{"compound": "tetragonal GeO₂(100)/trigonal TiS₂(0001) interface", "method": "r2SCAN+rVV10", "ideal work of separation [J/m^2]": 0.30, "shortest interatomic distance across the interface [Å]": 3.09, "interface dipole barrier [eV]": 0.24}
{"compound": "V(110) on S-ended Ti2SC(0001) (211 MAX structure)", "method": "r2SCAN+rVV10", "ideal work of separation [J/m^2]": 3.77, "work of adhesion W_ad (at most 2γ_metal) [J/m^2]": 3.77, "wetting angle [deg]": 73.1, "interfacial distance [Å]": 1.75}
{"compound": "C2/c Pd5B2(100) on R-3m Ti5Al2C3(0001)", "method": "r2SCAN+rVV10", "ideal work of separation [J/m^2]": 4.33, "shortest interatomic distance across the interface [Å]": 2.53, "work function difference (film minus the substrate) [eV]": -0.33}
{"compound": "orthorhombic Ca₂SnO₄(101)/cubic GaAs(110) interface", "method": "r2SCAN+rVV10", "ideal work of separation [J/m^2]": 0.863, "shortest interatomic distance across the interface [Å]": 1.88, "interface dipole barrier [eV]": -1.93}
{"compound": "orthorhombic perovskite-type LaGaO₃(120) covered by Pt(111)", "method": "r2SCAN+rVV10", "remark": "this method failed a lab check: a work of adhesion's change between two substrates", "ideal work of separation [J/m^2]": 1.43, "work of adhesion W_ad (at most 2γ_metal) [J/m^2]": 1.43, "wetting angle [deg]": 109}
{"compound": "R-3m CuAlO2(01-12) on R-3m SrCN2(01-12)", "method": "r2SCAN+rVV10", "ideal work of separation [J/m^2]": 0.74, "shortest interatomic distance across the interface [Å]": 2.01, "interface dipole barrier [eV]": 1.38}
{"compound": "tetragonal CoPt(100)/orthorhombic Ag₂O₃(110) interface", "method": "r2SCAN+rVV10", "remark": "this method failed a lab check: work of separation", "ideal work of separation [J/m^2]": 4.71}
{"compound": "cubic SrO(100)/monoclinic Bi₂Se₃O₁₀(100) interface", "method": "r2SCAN+rVV10", "ideal work of separation [J/m^2]": 0.657, "shortest interatomic distance across the interface [Å]": 1.70, "interface dipole barrier [eV]": -2.50}
{"compound": "tetragonal Sn(110)/monoclinic TaSb₂(20-1) interface", "method": "r2SCAN+rVV10", "ideal work of separation [J/m^2]": 1.23, "shortest interatomic distance across the interface [Å]": 2.86, "work function difference (film minus the substrate) [eV]": -0.363}
{"compound": "tetragonal MnAl(201)/cubic InSb(110) interface", "method": "r2SCAN+rVV10", "remark": "this method failed a lab check: work of separation", "ideal work of separation [J/m^2]": 1.41}
{"compound": "tetragonal SrZnF₄(001)/tetragonal Cu₂WS₄(001) interface", "method": "r2SCAN+rVV10", "ideal work of separation [J/m^2]": 0.411, "shortest interatomic distance across the interface [Å]": 3.08, "interface dipole barrier [eV]": 0.459}
{"compound": "cubic GaAs(100)/tetragonal Hg₂GeSe₄(001) interface", "method": "r2SCAN+rVV10", "ideal work of separation [J/m^2]": 1.03, "shortest interatomic distance across the interface [Å]": 2.51, "interface dipole barrier [eV]": 0.63}
{"compound": "P63/mmc Hf(10-11) on F-43m GaAs(110)", "method": "r2SCAN+rVV10", "remark": "this method failed a lab check: work of separation", "ideal work of separation [J/m^2]": 2.57}
{"compound": "orthorhombic BeO₂H₂(011)/rhombohedral KSmS₂(10-14) interface", "method": "r2SCAN+rVV10", "ideal work of separation [J/m^2]": 0.637, "shortest interatomic distance across the interface [Å]": 2.09, "interface dipole barrier [eV]": 0.199}
{"compound": "hexagonal Zr(0001)/orthorhombic TaB(111) interface", "method": "r2SCAN+rVV10", "ideal work of separation [J/m^2]": 4.66, "shortest interatomic distance across the interface [Å]": 2.38, "work function difference (film minus the substrate) [eV]": 0.0243}
{"compound": "hexagonal NbN(10-10)/hexagonal InN(11-20) interface", "method": "r2SCAN+rVV10", "remark": "this method failed a lab check: work of separation", "ideal work of separation [J/m^2]": 1.31}